First-principles data

hexagonal Sr₄Ta₂O₉ [P6₃/m, #176], p-type transport by r²SCAN with spin–orbit coupling (remark: The holes are so heavy that they may hop rather than move in bands, which the calculation assumes) → absolute Seebeck coefficient S(T = 900 K) at doping level N = 1e+18 cm⁻³ 837 μV/K, absolute Seebeck coefficient S(T = 900 K) at doping level N = 1e+19 cm⁻³ 639 μV/K, absolute Seebeck coefficient S(T = 900 K) at doping level N = 1e+20 cm⁻³ 440 μV/K, absolute Seebeck coefficient S(T = 900 K) at doping level N = 1e+21 cm⁻³ 242 μV/K
cubic Lu₂O₃, p-type transport by r²SCAN with spin–orbit coupling → absolute Seebeck coefficient S(T = 900 K) at doping level N = 1e+18 cm⁻³ 796 μV/K, absolute Seebeck coefficient S(T = 900 K) at doping level N = 1e+19 cm⁻³ 598 μV/K, absolute Seebeck coefficient S(T = 900 K) at doping level N = 1e+20 cm⁻³ 400 μV/K, absolute Seebeck coefficient S(T = 900 K) at doping level N = 1e+21 cm⁻³ 208 μV/K
orthorhombic MgGeN₂, negative charge carriers (e⁻) by HSE06 with spin–orbit coupling → absolute Seebeck coefficient S(T = 900 K) at doping level N = 1e+18 cm⁻³ -467 μV/K, absolute Seebeck coefficient S(T = 900 K) at doping level N = 1e+19 cm⁻³ -272 μV/K, absolute Seebeck coefficient S(T = 900 K) at doping level N = 1e+20 cm⁻³ -107 μV/K
orthorhombic Sr₂PO₃N [Pnma, #62], negative charge carriers (e⁻) by HSE06 with spin–orbit coupling → absolute Seebeck coefficient S(T = 900 K) at doping level N = 1e+18 cm⁻³ -544 μV/K, absolute Seebeck coefficient S(T = 900 K) at doping level N = 1e+19 cm⁻³ -348 μV/K, absolute Seebeck coefficient S(T = 900 K) at doping level N = 1e+20 cm⁻³ -166 μV/K